Computed values

1. alpha-quartz O2Si, Ga replacing Si next to Hf replacing Si: HSE06 (remark: Ga_Si–Hf_Si(-1) is lower with its parts further apart) total magnetic moment in charge state -1 0 Bohr magnetons